Computed values

According to r2SCAN meta-GGA, ZrCuAl2 in P4/mmm has a plasma frequency of 4.90 eV, a rms Fermi velocity of 6.44 ×10⁵ m/s, a resistivity times mean free path of 14.1 ×10⁻¹⁶ Ω m², a lowest plasma frequency of 4.63 eV, a highest plasma frequency of 5.40 eV and a resistivity times mean free path along best axis of 10.9 ×10⁻¹⁶ Ω m².
At the r2SCAN meta-GGA level, Au5Zn4Bi in P4/mmm shows a plasma frequency of 6.65 eV, a rms Fermi velocity of 10.7 ×10⁵ m/s, a resistivity times mean free path of 12.5 ×10⁻¹⁶ Ω m², a lowest plasma frequency of 5.67 eV, a highest plasma frequency of 7.09 eV and a resistivity times mean free path along best axis of 11.2 ×10⁻¹⁶ Ω m².
According to r2SCAN meta-GGA, Ta3VMo4 in P4/mmm has a plasma frequency of 7.33 eV, a rms Fermi velocity of 7.30 ×10⁵ m/s, a resistivity times mean free path of 7.39 ×10⁻¹⁶ Ω m², a lowest plasma frequency of 6.62 eV, a highest plasma frequency of 7.67 eV and a resistivity times mean free path along best axis of 6.73 ×10⁻¹⁶ Ω m².
According to r2SCAN meta-GGA, BaSrPd2Tl4 in Amm2 has a plasma frequency of 3.95 eV, a rms Fermi velocity of 5.82 ×10⁵ m/s, a resistivity times mean free path of 19.7 ×10⁻¹⁶ Ω m², a lowest plasma frequency of 3.67 eV, a highest plasma frequency of 4.19 eV and a resistivity times mean free path along best axis of 17.3 ×10⁻¹⁶ Ω m².
According to r2SCAN meta-GGA, GdMo2Al4 in I4/mmm has a plasma frequency of 3.51 eV, a rms Fermi velocity of 4.09 ×10⁵ m/s, a resistivity times mean free path of 17.7 ×10⁻¹⁶ Ω m², a lowest plasma frequency of 3.28 eV, a highest plasma frequency of 3.62 eV and a resistivity times mean free path along best axis of 15.7 ×10⁻¹⁶ Ω m².
According to r2SCAN meta-GGA, ScTiB4 in P6/mmm has a plasma frequency of 5.33 eV, a rms Fermi velocity of 6.44 ×10⁵ m/s, a resistivity times mean free path of 11.3 ×10⁻¹⁶ Ω m², a lowest plasma frequency of 5.15 eV, a highest plasma frequency of 5.42 eV and a resistivity times mean free path along best axis of 10.9 ×10⁻¹⁶ Ω m².
According to r2SCAN meta-GGA, Sc5Al in P4/mmm has a plasma frequency of 2.24 eV, a rms Fermi velocity of 2.81 ×10⁵ m/s, a resistivity times mean free path of 29.5 ×10⁻¹⁶ Ω m², a lowest plasma frequency of 1.03 eV, a highest plasma frequency of 2.64 eV and a resistivity times mean free path along best axis of 21.6 ×10⁻¹⁶ Ω m².
According to r2SCAN meta-GGA, NiMn2N2 in C2/m has a plasma frequency of 1.87 eV, a rms Fermi velocity of 1.66 ×10⁵ m/s, a resistivity times mean free path of 25.6 ×10⁻¹⁶ Ω m², a lowest plasma frequency of 1.42 eV, a highest plasma frequency of 2.43 eV and a resistivity times mean free path along best axis of 16.0 ×10⁻¹⁶ Ω m².
At the r2SCAN meta-GGA level, Fe5Co6Ir in Cmmm shows a plasma frequency of 4.81 eV, a rms Fermi velocity of 4.46 ×10⁵ m/s, a resistivity times mean free path of 12.4 ×10⁻¹⁶ Ω m², a lowest plasma frequency of 3.86 eV, a highest plasma frequency of 5.53 eV and a resistivity times mean free path along best axis of 9.75 ×10⁻¹⁶ Ω m².
According to r2SCAN meta-GGA, V2Ir3Pt3 in Pm has a plasma frequency of 3.65 eV, a rms Fermi velocity of 3.26 ×10⁵ m/s, a resistivity times mean free path of 13.1 ×10⁻¹⁶ Ω m², a lowest plasma frequency of 3.46 eV, a highest plasma frequency of 3.89 eV and a resistivity times mean free path along best axis of 11.9 ×10⁻¹⁶ Ω m².
At the r2SCAN meta-GGA level, TiV4Mn5 in P4/mmm shows a plasma frequency of 3.69 eV, a rms Fermi velocity of 3.85 ×10⁵ m/s, a resistivity times mean free path of 15.8 ×10⁻¹⁶ Ω m², a lowest plasma frequency of 3.47 eV, a highest plasma frequency of 3.80 eV and a resistivity times mean free path along best axis of 14.4 ×10⁻¹⁶ Ω m².
At the r2SCAN meta-GGA level, Mg4CuAu5 in P4/mmm shows a plasma frequency of 7.77 eV, a rms Fermi velocity of 12.2 ×10⁵ m/s, a resistivity times mean free path of 10.3 ×10⁻¹⁶ Ω m², a lowest plasma frequency of 7.50 eV, a highest plasma frequency of 7.91 eV and a resistivity times mean free path along best axis of 9.76 ×10⁻¹⁶ Ω m².
At the r2SCAN meta-GGA level, Sr2Ir2O7 in Imma shows a plasma frequency of 1.24 eV, a rms Fermi velocity of 1.34 ×10⁵ m/s, a resistivity times mean free path of 50.6 ×10⁻¹⁶ Ω m², a lowest plasma frequency of 0.78 eV, a highest plasma frequency of 1.82 eV and a resistivity times mean free path along best axis of 28.3 ×10⁻¹⁶ Ω m².
At the r2SCAN meta-GGA level, ScCuIn2 in Cmcm shows a plasma frequency of 3.72 eV, a rms Fermi velocity of 4.93 ×10⁵ m/s, a resistivity times mean free path of 18.7 ×10⁻¹⁶ Ω m², a lowest plasma frequency of 3.40 eV, a highest plasma frequency of 4.13 eV and a resistivity times mean free path along best axis of 15.3 ×10⁻¹⁶ Ω m².
At the r2SCAN meta-GGA level, HfNbAs2Te2 in Imm2 shows a plasma frequency of 3.65 eV, a rms Fermi velocity of 5.30 ×10⁵ m/s, a resistivity times mean free path of 23.0 ×10⁻¹⁶ Ω m², a lowest plasma frequency of 2.27 eV, a highest plasma frequency of 5.26 eV and a resistivity times mean free path along best axis of 13.8 ×10⁻¹⁶ Ω m².
At the r2SCAN meta-GGA level, NbMnGaC in P-3m1 shows a plasma frequency of 3.68 eV, a rms Fermi velocity of 4.07 ×10⁵ m/s, a resistivity times mean free path of 17.0 ×10⁻¹⁶ Ω m², a lowest plasma frequency of 2.06 eV, a highest plasma frequency of 4.26 eV and a resistivity times mean free path along best axis of 12.8 ×10⁻¹⁶ Ω m².